Calculated properties

r2SCAN meta-GGA predicts that potassium dioxide (KO2) in P21/c, monoclinic has a bulk modulus of 27 GPa.